Calculated properties

compound & symmetry & functional & cell volume V (2 atoms) [Å³] \\
\hline
TaZn & P4/mmm & optB88-vdW & 32.16 \\